{"compound": "β′-AgZn", "space_group": "Pm-3m", "method": "DFT (r2SCAN)", "volume of the unit cell (2 atoms) [Å³]": 31.02}
{"compound": "NaKInGaF6", "space_group": "F-43m", "method": "r2SCAN+D3(BJ)-ATM", "volume of the unit cell [Å³]": 567.3, "number of formula units Z": 4, "volume per atom [Å³]": 14.18}